Computed values

rubidium iron oxide RbFeO2 (Ima2) / r2SCAN+U+rVV10 / D_calc: 4.30 g/cm3
rhodium copper hydride Rh3CuH2 (R-3m) / r²SCAN (remark: the magnetic order is undecided) / magnetic moment per atom: 0.00 μB per atom
PbSrI2F2 (P4/nmm) / HSE06+D3 / calculated VBM–CBM gap: 2.95 eV
KMn5O10 (I4/m) / r2SCAN+U (remark: the magnetic order is undecided) / maximum local magnetic moment: 3.24 Bohr magnetons / saturation magnetisation μ_0M_s: 0.27 T / lowest energy among non-FM spin configurations, referenced to FM: -11 meV per magnetic atom
Mn5Co4B3 (Amm2) / r²SCAN / mean atomic volume: 10.3 Å3/atom
rock-salt NbC / PBEsol (remark: doubtful) / N(E) within ~0.4 eV of EF: 0.358 states/eV per atom
sodium aluminum phosphide Na3AlP2 (Ibam) / an independent-particle absorption spectrum (r2SCAN, shifted to HSE06's gap) / electronic contribution to the relative permittivity at the independent-particle level: 6.14 / long-wavelength birefringence in the independent-particle approximation: 0.109 / static refractive index in the independent-particle approximation: 2.48 / polarization anisotropy of the absorption onset: 0.20 eV / calculated absorption onset relative to the band gap: 0.26 eV
Na2InNbS4 (I-42m) / HSE06 / calculated smallest direct gap: 2.08 eV
cesium cobalt oxide Cs2Co2O5 (R-3) / r²SCAN / formation energy from the elements: -1.33 eV atom⁻¹
copper cobalt oxide Cu2CoO4 (R3m) / r2SCAN+U / D_calc: 6.02 g/cm3 / formation energy with respect to competing phases: 51 meV/atom / density of states at the Fermi energy: 0.25 per eV per atom
nickel molybdenum oxide NiMo2O6 (P42/mnm) / r2SCAN+U / D_calc: 5.83 g/cm3 / formation energy with respect to competing phases: 21 meV/atom
MgAuSb (F-43m) / r²SCAN / magnetic moment per atom: 0.00 μB per atom